Task: estimate the r2SCAN + spin-orbit coupling result for tetragonal AgCuIn2Se4 (I-42m, #121) (remark: The undoped crystal's own electrons and holes change the coefficient by 10 μV/K or more up to 10¹⁹ per cm³ at 300 K, up to 10²⁰ at 600 K and up to 10²⁰ at 900 K, and the second set's often at heavier doping and lower temperature too. Those values, of which some even have their sign reversed, hang on the gap, and on giving electrons and holes the same relaxation time. r2SCAN usually makes a gap too narrow. HSE06 gives these bands a gap of 0.59 eV).
Answer: n_i(300 K) 9.5e+17 cm^-3, n_i(600 K) 4.8e+18 cm^-3 and n_i(900 K) 1.3e+19 cm^-3

Q: What does r2SCAN + spin-orbit coupling give for tetragonal As2CaRu2 (I4/mmm, #139) (remark: The undoped crystal's own electrons and holes change the coefficient by 10 μV/K or more up to 10²¹ per cm³ at 300 K, up to 10²¹ at 600 K and up to 10²¹ at 900 K, and the second set's often at heavier doping and lower temperature too. Those values, of which some even have their sign reversed, hang on the overlap, and on giving electrons and holes the same relaxation time. r2SCAN can close a real gap. HSE06 gives these bands no gap)?
A: The n_i(300 K) is 4.1e+21 cm^-3, the n_i(600 K) is 4.2e+21 cm^-3 and the n_i(900 K) is 4.2e+21 cm^-3.

Q: What does HSE06 + spin-orbit coupling give for triclinic AgBiP2S6 (P-1, #2)?
A: The n_i(900 K) is 1e+16 cm^-3.

Q: What does r2SCAN + spin-orbit coupling give for MgB2C2 (Cmce) (remark: The undoped crystal's own electrons and holes change the coefficient by 10 μV/K or more up to 10¹⁸ per cm³ at 900 K, and the second set's often at heavier doping and lower temperature too. Those values hang on the gap, and on giving electrons and holes the same relaxation time. r2SCAN usually makes a gap too narrow. HSE06 gives these bands a gap of 1.85 eV)?
A: The n_i(600 K) is 6e+14 cm^-3 and the n_i(900 K) is 8.8e+16 cm^-3.

Task: estimate the HSE06 + spin-orbit coupling result for monoclinic Hf2S3Se3 (Pm, #6).
Answer: n_i(600 K) 8e+14 cm^-3 and n_i(900 K) 7.8e+16 cm^-3

Q: What does HSE06 + spin-orbit coupling give for cubic strontium boride (Pm-3m, #221)?
A: The n_i(300 K) is 5.1e+15 cm^-3, the n_i(600 K) is 8.3e+17 cm^-3 and the n_i(900 K) is 6e+18 cm^-3.

Task: estimate the HSE06 + spin-orbit coupling result for tetragonal Ba3Hf2Se7 (I4/mmm, #139).
Answer: n_i(600 K) 7.1e+15 cm^-3 and n_i(900 K) 3.1e+17 cm^-3

Task: estimate the HSE06 + spin-orbit coupling result for orthorhombic AsMgSbSr2 (Cmc21, #36).
Answer: n_i(900 K) 1.5e+16 cm^-3

Q: What does r2SCAN + spin-orbit coupling give for hexagonal GeHoLi (P-62m, #189) (remark: The undoped crystal's own electrons and holes change the coefficient by 10 μV/K or more up to 10²⁰ per cm³ at 300 K, up to 10²⁰ at 600 K and up to 10²¹ at 900 K, and the second set's often at heavier doping and lower temperature too. Those values, of which some even have their sign reversed, hang on the overlap, and on giving electrons and holes the same relaxation time. r2SCAN can close a real gap. In the DFT code and without spin-orbit coupling, HSE06 gives these bands no gap)?
A: The n_i(300 K) is 4.6e+19 cm^-3, the n_i(600 K) is 8.4e+19 cm^-3 and the n_i(900 K) is 1.4e+20 cm^-3.

Task: estimate the r2SCAN + spin-orbit coupling result for orthorhombic AgCaSb (Pnma, #62) (remark: The undoped crystal's own electrons and holes change the coefficient by 10 μV/K or more up to 10¹⁸ per cm³ at 300 K, up to 10¹⁹ at 600 K and up to 10¹⁹ at 900 K, and the second set's often at heavier doping and lower temperature too. Those values hang on the gap, and on giving electrons and holes the same relaxation time. r2SCAN usually makes a gap too narrow. HSE06 gives these bands a gap of 0.33 eV).
Answer: n_i(300 K) 9e+17 cm^-3, n_i(600 K) 7.1e+18 cm^-3 and n_i(900 K) 2e+19 cm^-3

Q: What does r2SCAN + spin-orbit coupling give for rhombohedral As4Ga5In (R3m, #160) (remark: The undoped crystal's own electrons and holes change the coefficient by 10 μV/K or more up to 10²⁰ per cm³ at 300 K, up to 10²⁰ at 600 K and up to 10²⁰ at 900 K, and the second set's often at heavier doping and lower temperature too. Those values, of which some even have their sign reversed, hang on the overlap, and on giving electrons and holes the same relaxation time. r2SCAN can close a real gap. HSE06 gives these bands no gap)?
A: The n_i(300 K) is 1.9e+21 cm^-3, the n_i(600 K) is 1.9e+21 cm^-3 and the n_i(900 K) is 1.9e+21 cm^-3.

Task: estimate the HSE06 + spin-orbit coupling result for WGe2 (I4/mmm).
Answer: n_i(300 K) 7.8e+20 cm^-3, n_i(600 K) 8.3e+20 cm^-3 and n_i(900 K) 9.4e+20 cm^-3

Q: What does HSE06 + spin-orbit coupling give for ZnSnAsP (I212121)?
A: The n_i(600 K) is 1.4e+14 cm^-3 and the n_i(900 K) is 1.3e+16 cm^-3.

Q: What does HSE06 + spin-orbit coupling give for ZnIn2SnAs4 (I-42m)?
A: The n_i(300 K) is 8.2e+13 cm^-3, the n_i(600 K) is 3.6e+16 cm^-3 and the n_i(900 K) is 3.9e+17 cm^-3.

Q: What does r2SCAN + spin-orbit coupling give for rhombohedral zinc monoselenide (R3m, #160)?
A: The n_i(900 K) is 3.2e+14 cm^-3.

Task: estimate the r2SCAN + spin-orbit coupling result for cubic O4Pd3Tl (Fm-3m, #225) (remark: The undoped crystal's own electrons and holes change the coefficient by 10 μV/K or more up to 10¹⁸ per cm³ at 900 K, and the second set's often at heavier doping and lower temperature too. Those values hang on the gap, and on giving electrons and holes the same relaxation time. r2SCAN usually makes a gap too narrow. HSE06 gives these bands a gap of 1.96 eV).
Answer: n_i(600 K) 1.9e+15 cm^-3 and n_i(900 K) 2.6e+17 cm^-3

Q: What does r2SCAN + spin-orbit coupling give for tetragonal Ru2Si3 (P-4c2) (remark: The undoped crystal's own electrons and holes change the coefficient by 10 μV/K or more up to 10¹⁸ per cm³ at 600 K and up to 10¹⁹ at 900 K, and the second set's often at heavier doping and lower temperature too. Those values hang on the gap, and on giving electrons and holes the same relaxation time. HSE06 gives these bands a gap of 0.87 eV)?
A: The n_i(300 K) is 9.6e+14 cm^-3, the n_i(600 K) is 4.4e+17 cm^-3 and the n_i(900 K) is 5.1e+18 cm^-3.

Q: What does HSE06 + spin-orbit coupling give for tetragonal tantalum monoarsenide (I41md, #109)?
A: The n_i(300 K) is 2.9e+19 cm^-3, the n_i(600 K) is 8.2e+19 cm^-3 and the n_i(900 K) is 1.6e+20 cm^-3.

Task: estimate the HSE06 + spin-orbit coupling result for AgInSe2 (R-3m).
Answer: n_i(300 K) 3.5e+18 cm^-3, n_i(600 K) 3.7e+19 cm^-3 and n_i(900 K) 9.6e+19 cm^-3

Q: What does r2SCAN + spin-orbit coupling give for orthorhombic silicon diarsenide (remark: The undoped crystal's own electrons and holes change the coefficient by 10 μV/K or more up to 10¹⁸ per cm³ at 900 K, and the second set's often at heavier doping and lower temperature too. Those values hang on the gap, and on giving electrons and holes the same relaxation time. r2SCAN usually makes a gap too narrow. HSE06 gives these bands a gap of 1.50 eV)?
A: The n_i(600 K) is 5.7e+14 cm^-3 and the n_i(900 K) is 6.7e+16 cm^-3.

Task: estimate the r2SCAN + spin-orbit coupling result for monoclinic Cu2HgSSnTe3 (Cm, #8) (remark: The undoped crystal's own electrons and holes change the coefficient by 10 μV/K or more up to 10²⁰ per cm³ at 300 K, up to 10²⁰ at 600 K and up to 10²⁰ at 900 K, and the second set's often at heavier doping and lower temperature too. Those values, of which some even have their sign reversed, hang on the overlap, and on giving electrons and holes the same relaxation time. r2SCAN can close a real gap. HSE06 gives these bands a gap of 0.25 eV).
Answer: n_i(300 K) 2.4e+19 cm^-3, n_i(600 K) 3.8e+19 cm^-3 and n_i(900 K) 6.2e+19 cm^-3

Task: estimate the r2SCAN + spin-orbit coupling result for tetragonal CaSn4Te5 (I4/mmm, #139) (remark: The undoped crystal's own electrons and holes change the coefficient by 10 μV/K or more up to 10¹⁹ per cm³ at 600 K and up to 10¹⁹ at 900 K, and the second set's often at heavier doping and lower temperature too. Those values hang on the gap, and on giving electrons and holes the same relaxation time. r2SCAN usually makes a gap too narrow. HSE06 gives these bands a gap of 0.32 eV).
Answer: n_i(300 K) 6.9e+16 cm^-3, n_i(600 K) 2e+18 cm^-3 and n_i(900 K) 1.1e+19 cm^-3

Q: What does r2SCAN + spin-orbit coupling give for tetragonal Ge2Lu2Mg (P4/mbm, #127) (remark: The undoped crystal's own electrons and holes change the coefficient by 10 μV/K or more up to 10²¹ per cm³ at 300 K, up to 10²¹ at 600 K and up to 10²¹ at 900 K, and the second set's often at heavier doping and lower temperature too. Those values hang on the overlap, and on giving electrons and holes the same relaxation time. r2SCAN can close a real gap. HSE06 gives these bands no gap)?
A: The n_i(300 K) is 1.1e+21 cm^-3, the n_i(600 K) is 1.2e+21 cm^-3 and the n_i(900 K) is 1.2e+21 cm^-3.

Q: What does r2SCAN + spin-orbit coupling give for trigonal AlAsBiO6 (P-31c, #163) (remark: The undoped crystal's own electrons and holes change the coefficient by 10 μV/K or more up to 10²¹ per cm³ at 300 K, up to 10²¹ at 600 K and up to 10²¹ at 900 K, and the second set's often at heavier doping and lower temperature too. Those values hang on the overlap, and on giving electrons and holes the same relaxation time. r2SCAN can close a real gap. HSE06 gives these bands no gap)?
A: The n_i(300 K) is 5.1e+20 cm^-3, the n_i(600 K) is 8e+20 cm^-3 and the n_i(900 K) is 1.1e+21 cm^-3.

Q: What does r2SCAN + spin-orbit coupling give for hexagonal AsGaOSr (P63mc, #186)?
A: The n_i(900 K) is 8.6e+14 cm^-3.

Q: What does r2SCAN + spin-orbit coupling give for Ta2PdSe6 (C2/m) (remark: The undoped crystal's own electrons and holes change the coefficient by 10 μV/K or more up to 10²⁰ per cm³ at 300 K, up to 10²⁰ at 600 K and up to 10²¹ at 900 K, and the second set's often at heavier doping and lower temperature too. Those values, of which some even have their sign reversed, hang on the overlap, and on giving electrons and holes the same relaxation time. r2SCAN can close a real gap)?
A: The n_i(300 K) is 3.3e+20 cm^-3, the n_i(600 K) is 3.7e+20 cm^-3 and the n_i(900 K) is 4.3e+20 cm^-3.

Task: estimate the r2SCAN + spin-orbit coupling result for orthorhombic AsIrSe (Pca21, #29).
Answer: n_i(900 K) 3.6e+16 cm^-3

Q: What does HSE06 + spin-orbit coupling give for monoclinic AsIrSb (P21/c, #14)?
A: The n_i(600 K) is 8e+14 cm^-3 and the n_i(900 K) is 1.1e+17 cm^-3.

Q: What does HSE06 + spin-orbit coupling give for monoclinic BaSb3 (C2/m, #12)?
A: The n_i(300 K) is 2.1e+20 cm^-3, the n_i(600 K) is 2.3e+20 cm^-3 and the n_i(900 K) is 2.6e+20 cm^-3.

Task: estimate the r2SCAN + spin-orbit coupling result for orthorhombic InO3Rh (Pnma, #62) (remark: The undoped crystal's own electrons and holes change the coefficient by 10 μV/K or more up to 10¹⁹ per cm³ at 900 K, and the second set's often at heavier doping and lower temperature too. Those values, of which some even have their sign reversed, hang on the gap, and on giving electrons and holes the same relaxation time. r2SCAN usually makes a gap too narrow. HSE06 gives these bands a gap of 2.17 eV).
Answer: n_i(600 K) 3.6e+16 cm^-3 and n_i(900 K) 1.9e+18 cm^-3

Task: estimate the HSE06 + spin-orbit coupling result for β-tin(II) selenide.
Answer: n_i(300 K) 7.3e+14 cm^-3, n_i(600 K) 1.8e+17 cm^-3 and n_i(900 K) 1.8e+18 cm^-3

Q: What does HSE06 + spin-orbit coupling give for AgPtAsS2 (Cmc21)?
A: The n_i(600 K) is 5.2e+16 cm^-3 and the n_i(900 K) is 1.2e+18 cm^-3.